ScYSi2O7 in C2 / PBEsol / unit cell volume: 265.9 Å³ / number of formula units Z: 2